Computed values

Within r²SCAN+rVV10, Ni2VTeSe2 (P21/m) is found to have a C46 of 19.1 GPa. Within r²SCAN+rVV10, Au1 Ba2 Br1 O2 (R-3m) is found to have a C11 of 72.3 GPa, a C12 of 43.0 GPa, a C13 of 32.9 GPa, a C33 of 67.6 GPa, a C44 of 12.6 GPa and a C14 of 4.5 GPa. Mn1 O4 Ta1 (P-1) was studied in r²SCAN+U, where its C11 equals 251 GPa, its C12 equals 142 GPa, its C13 equals 150 GPa, its C22 equals 356 GPa, its C23 equals 127 GPa and its C33 equals 267 GPa. Within r²SCAN+U, Bi1 Mn1 O6 Te1 (P2₁/c) is found to have a C46 of -18.6 GPa. Ba1 La2 O4 (Cmcm) was studied in r²SCAN, where its C11 equals 189 GPa, its C12 equals 62.6 GPa, its C13 equals 52.4 GPa, its C22 equals 167 GPa, its C23 equals 82.2 GPa and its C33 equals 142 GPa. Within r²SCAN, F6 Hf1 Sr1 (P2₁/c) is found to have a C11 of 61.1 GPa, a C12 of 52.8 GPa, a C13 of 29.4 GPa, a C22 of 64.7 GPa, a C23 of 32.7 GPa and a C33 of 123 GPa. Ag2 Au3 S3 (C2) was studied in r²SCAN+rVV10, where its C11 equals 102 GPa, its C12 equals 37.3 GPa, its C13 equals 59.8 GPa, its C22 equals 38.3 GPa, its C23 equals 30.0 GPa and its C33 equals 57.1 GPa. Au1 Ga1 Mg1 Pd1 (F-43m) was studied in r²SCAN, where its C11 equals 137 GPa, its C12 equals 115 GPa and its C44 equals 55.4 GPa. Cs2 O6 Pt1 Tl2 (C2/m) was studied in r²SCAN, where its C11 equals 153 GPa, its C12 equals 76.9 GPa, its C13 equals 30.3 GPa, its C22 equals 154 GPa, its C23 equals 29.4 GPa and its C33 equals 102 GPa. Within r²SCAN, Al1 Ge3 Ni2 (C222₁) is found to have a C44 of 78.3 GPa, a C55 of 90.6 GPa and a C66 of 76.8 GPa. Within r²SCAN, Hf1 Mo1 N1 (P4/nmm) is found to have a C11 of 516 GPa, a C12 of 137 GPa, a C13 of 161 GPa, a C33 of 468 GPa, a C44 of 127 GPa and a C66 of 196 GPa. Within r²SCAN+rVV10, C₁₃H₁₂O₂ (P-1) is found to have a C44 of 4.4 GPa, a C55 of 10.6 GPa, a C66 of 6.1 GPa, a C14 of 0.4 GPa, a C15 of 1.1 GPa and a C16 of 3.7 GPa.